Simulation summary

According to GAM, ZnSbS (No. 31) has a unit cell volume of 169.0 Å³, a number of formula units Z of 2 and a volume per atom of 28.16 Å³.
At the r2SCAN meta-GGA level, Nb5Ta2Ti5 (No. 12) shows a unit cell volume (Z = 2) of 424.6 Å³ and a volume per atom of 17.69 Å³.